Computed values

At the r²SCAN+U shifted to the HSE06 gap level, cubic Cs2KCeBr6 [Fm-3m, cubic] shows a n∞ of 1.58, a high-frequency relative permittivity of 2.50, an index of refraction at 589 nm of 1.60, a νd of 51, a direct absorption onset at α = 1 μm⁻¹ of 6.00 eV and a calculated absorption edge offset above Eg of 1.28 eV.
At the r²SCAN+U shifted to the HSE06 gap level, trigonal LiMgMoF6 [P-31c, trigonal] shows a n∞ of 1.56, a high-frequency relative permittivity of 2.43, an index of refraction at 589 nm of 1.57, a Δn(λ → ∞) of 0.027, a double refraction for 589 nm light of 0.028 and a νd of 61.
At the r²SCAN shifted to the HSE06 gap level, NaGdW2O8 [I-4] shows a n∞ of 2.01, a high-frequency relative permittivity of 4.06, an index of refraction at 589 nm of 2.06, a Δn(λ → ∞) of 0.046, a double refraction for 589 nm light of 0.049 and a νd of 36.
At the r²SCAN+rVV10 shifted to the HSE06 gap level, monoclinic C19H16ClNO3 [P21, monoclinic] shows a n∞ of 1.81, a high-frequency relative permittivity of 3.28, an index of refraction at 589 nm of 1.90, a Δn(λ → ∞) of 0.167, a double refraction for 589 nm light of 0.205 and a νd of 11.
At the r²SCAN shifted to the HSE06 gap level, trigonal Cs2PdPoO6 [P-3m1, trigonal] shows a n∞ of 2.03, a high-frequency relative permittivity of 4.12, an index of refraction at 589 nm of 2.12, a Δn(λ → ∞) of 0.399, a double refraction for 589 nm light of 0.475 and a νd of 14.
At the r²SCAN+rVV10 shifted to the HSE06 gap level, monoclinic TlUTe2Br [P21/m, monoclinic] shows a n∞ of 2.69, a high-frequency relative permittivity of 7.26, an index of refraction at 589 nm of 3.04, a Δn(λ → ∞) of 0.357, a double refraction for 589 nm light of 0.705 and a direct absorption onset at α = 1 μm⁻¹ of 1.77 eV.
According to r²SCAN shifted to the HSE06 gap, orthorhombic Lu2WO6 [P212121, orthorhombic] has a n∞ of 2.11, a high-frequency relative permittivity of 4.46, an index of refraction at 589 nm of 2.16, a Δn(λ → ∞) of 0.035, a double refraction for 589 nm light of 0.039 and a νd of 31.
At the r²SCAN shifted to the HSE06 gap level, cubic Ba2MgPuO6 [Fm-3m, cubic] shows a n∞ of 2.06, a high-frequency relative permittivity of 4.22, an index of refraction at 589 nm of 2.12, a direct absorption onset at α = 1 μm⁻¹ of 2.87 eV, a calculated absorption edge offset above Eg of 0.15 eV and a direct absorption onset at α = 10 μm⁻¹ of 4.05 eV.